Within HSE06, CaCl2-type CaBr2 (Pnnm) is found to have a cell volume (Z = 2) of 202.3 Å³ and a volume per atom of 33.72 Å³. Within HSE06, perovskite CaHfS3 is found to have a volume of the conventional unit cell (20 atoms) of 438.3 Å³. MoGe (P213) was studied in optB88-vdW, where its unit-cell volume equals 126.4 Å³ and its number of atoms in the cell equals 8. Within PBE, SrPbHfZrO6 (R3m) is found to have a unit cell volume (hexagonal axes, 30 atoms) of 438.5 Å³. LuCu7O12 (Im-3) was studied in r2SCAN, where its unit cell volume (40 atoms) equals 376.7 Å³. Within r2SCAN, B2 PdMn (Pm-3m) (remark: not the ground state) is found to have a conventional cell volume of 30.10 Å³, a number of formula units Z of 1 and a volume per atom of 15.05 Å³. Within PET-OMAD-S (machine-learned potential), Cu2Si3 (P-3m1) is found to have a cell volume V of 70.97 Å³, a number of atoms in the cell of 5 and a volume per atom of 14.19 Å³. Within vdW-DF2, α-AgGaO2 (R-3m) is found to have a volume of the conventional unit cell (hexagonal axes, Z = 3) of 162.6 Å³ and a volume per atom of 13.55 Å³. Rb2ZnPt2O6 (C2/m) was studied in r2SCAN, where its unit cell volume (22 atoms) equals 324.1 Å³ and its volume per atom equals 14.73 Å³. Within PBEsol, Sr2Pt3Sb4 (P-4m2) is found to have a cell volume V (Z = 1) of 227.9 Å³. SrPd4P2 (Cmmm) was studied in r2SCAN, where its unit cell volume equals 235.8 Å³ and its number of atoms in the cell equals 14. Mg2CdZnSe4 (Pmm2) was studied in HSE06, where its volume of the conventional unit cell equals 208.6 Å³ and its number of atoms in the cell equals 8. SiC (Pnnm) was studied in GFN1-xTB (tight binding), where its unit cell volume equals 92.84 Å³, its number of atoms in the cell equals 8 and its volume per atom equals 11.61 Å³. Ba5PtSe4 (I4/m) was studied in r2SCAN+rVV10, where its unit cell volume (20 atoms) equals 706.4 Å³ and its volume per atom equals 35.32 Å³. BaGeP2S8 (C2/m) was studied in PBEsol, where its conventional cell volume equals 546.9 Å³ and its number of formula units Z equals 2. Within SevenNet-0 (machine-learned potential), Hf4NiAs (P4/mcc) is found to have a conventional cell volume (12 atoms) of 222.3 Å³. TaAs (I41md) was studied in r2SCAN, where its cell volume (Z = 4) equals 139.1 Å³. antiperovskite La3InN (Pm-3m) was studied in r2SCAN, where its volume of the conventional unit cell (Z = 1) equals 136.2 Å³. LaYZn2Ga2 (P-3m1) was studied in PBEsol, where its volume of the unit cell equals 125.5 Å³ and its number of formula units Z equals 1. Mn2Ga2Ge (C2/m) was studied in r2SCAN, where its unit cell volume equals 157.5 Å³ and its number of formula units Z equals 2. Within HISS, CSiGe2 (Pmm2) is found to have a cell volume (4 atoms) of 62.20 Å³. HfTi4Se10 (P-3m1) was studied in PBE+D3(BJ), where its unit-cell volume equals 318.1 Å³ and its number of formula units Z equals 1. Within r2SCAN+rVV10, YBi2SbTe6 (P2/m) is found to have a volume of the conventional unit cell (20 atoms) of 691.8 Å³ and a volume per atom of 34.59 Å³. Within r2SCAN, Be3Zn3Se5Te (P3m1) is found to have a unit cell volume of 250.9 Å³, a number of atoms in the cell of 12 and a volume per atom of 20.91 Å³.